BEEF-vdW run on α-CdSO4 (space group #31) finished: unit cell volume (Z = 2) = 159.1 Å³, volume per atom = 13.26 Å³
r²SCAN run on Mg2IrB2 (space group #127) finished: unit cell volume (Z = 2) = 118.0 Å³
r²SCAN run on NaPb2LaSnSe5 (space group #160) finished: unit cell volume (hexagonal axes, 30 atoms) = 878.1 Å³, volume per atom = 29.27 Å³
r²SCAN run on FrLiHgS2 (space group #119) finished: unit cell volume = 267.7 Å³, number of formula units Z = 2